We ran DFT-PBEsol on GaVS₄ (#63) and found that its conventional cell volume (24 atoms) is 485.3 Å³.
We ran DFT-r2SCAN on HfOTe (#129) and found that its unit cell volume (6 atoms) is 121.3 Å³.
When Ga₄NAs₃ (#8) is calculated with HISS, the volume of the conventional unit cell (16 atoms) is 305.8 Å³.
When Mg₃Ir₂RuIn₃ (#189) is calculated with SevenNet-l3i5 (machine-learned potential), the volume of the conventional unit cell is 159.9 Å³ and the number of atoms in the cell is 9.
When delafossite copper aluminum dioxide (#166) is calculated with LDA+U, the volume of the conventional unit cell (hexagonal axes) is 107.2 Å³ and the number of formula units Z is 3.
When Tl₂CdZnF₆ (#123) is calculated with PET-MAD-S 1.6 (machine-learned potential), the cell volume (10 atoms) is 156.3 Å³.
When WMo3Se2Te6 (P3m1) is calculated with rev-vdW-DF2, the cell volume is 288.9 Å³ and the number of formula units Z is 1.
When ScTaP₂ (#166) is calculated with DFT-HSE06, the cell volume (hexagonal axes, Z = 3) is 202.8 Å³.
We ran DFT-r2SCAN on Na₂MnCrSe₄ (#10) and found that its volume of the conventional unit cell is 168.5 Å³ and its number of atoms in the cell is 8.
We ran MACE-MPA-0 (machine-learned potential) on W₃Ru (#223) and found that its volume of the conventional unit cell is 120.8 Å³ and its number of formula units Z is 2.
When HfZrC₂ (#166) is calculated with PET-MAD-S 1.6 (machine-learned potential), the conventional cell volume (hexagonal axes) is 308.0 Å³, the number of formula units Z is 6 and the volume per atom is 12.83 Å³.
When CoNiCuAl2 (P3m1) is calculated with DFT-r2SCAN, the unit cell volume (5 atoms) is 64.75 Å³.
When Ta3Pb3C4Ge2 (P3m1) is calculated with rev-vdW-DF2, the unit cell volume (Z = 1) is 230.1 Å³.
We ran r²SCAN+rVV10 on SnSeS4 (P2/m) and found that its volume of the unit cell is 133.2 Å³ and its number of atoms in the cell is 6.
We ran DFT-r2SCAN on KNiRuF₇ (#74) and found that its conventional cell volume is 582.0 Å³ and its number of formula units Z is 4.
We ran DFT-r2SCAN on LaNiSn₃ (#107) and found that its unit-cell volume is 240.6 Å³ and its number of atoms in the cell is 10.
We ran rVV10 on C₂BiO₃ (#12) and found that its unit cell volume is 339.5 Å³ and its number of atoms in the cell is 24.
We ran DFT-PBEsol on GeSi₉ (#82) and found that its volume of the unit cell (20 atoms) is 405.9 Å³ and its volume per atom is 20.30 Å³.
When RbMo₆Se₇ (#148) is calculated with DFT-r2SCAN, the volume of the conventional unit cell (hexagonal axes, 84 atoms) is 2018 Å³.
When Ta₄GeC₃ (#215) is calculated with PET-OMAD-S (machine-learned potential), the conventional cell volume (8 atoms) is 127.1 Å³.
We ran DFT-r2SCAN on Cu₄Mn₇O₁₆ (#10) and found that its conventional cell volume is 275.4 Å³ and its number of formula units Z is 1.
We ran DFT-PBEsol on SrIrCuZn (#160) and found that its volume of the unit cell (hexagonal axes) is 248.8 Å³, its number of formula units Z is 3 and its volume per atom is 20.73 Å³.
When InAl₂N₂As (#156) is calculated with revPBE+D3(BJ), the conventional cell volume is 87.22 Å³ and the number of atoms in the cell is 6.
When Al4Ge (I4/m) is calculated with TPSS, the volume of the unit cell (Z = 2) is 166.1 Å³ and the volume per atom is 16.61 Å³.
When Cr3NiRh4 (I4/mmm) is calculated with DFT-r2SCAN, the volume of the conventional unit cell (16 atoms) is 210.6 Å³.
We ran DFT-r2SCAN on W₃Mo (#225) and found that its conventional cell volume is 253.4 Å³ and its number of formula units Z is 4.
When SrCdPF (#129) is calculated with DFT (LDA), the volume of the unit cell is 150.2 Å³, the number of atoms in the cell is 8 and the volume per atom is 18.77 Å³.
When YBi (yttrium monobismuthide) (#187) is calculated with DFT-r2SCAN, the unit cell volume (2 atoms) is 65.34 Å³ and the volume per atom is 32.67 Å³.
When Mg8Zn3SnTe12 (P1) is calculated with r²SCAN+rVV10, the unit-cell volume (Z = 1) is 781.4 Å³.
When Li₂MgSnS₄ (#31) is calculated with DFT-r2SCAN, the conventional cell volume is 355.8 Å³, the number of formula units Z is 2 and the volume per atom is 22.24 Å³.
When ScGaN₂ (#141) is calculated with PET-OMAD-S (machine-learned potential), the unit-cell volume (16 atoms) is 166.4 Å³ and the volume per atom is 10.40 Å³.
We ran DFT-r2SCAN on Ca₃Ag₄Si₃ (#12) and found that its unit-cell volume (Z = 8) is 1626 Å³.